Computed values

When Li7NdC2 [P4/mmm] is calculated with r2SCAN+rVV10 (remark: 4f levels left out), the calculated band gap is 0.0 eV. We ran r2SCAN on CaLuAlO4 [C2] and found that its calculated band gap is 5.0 eV.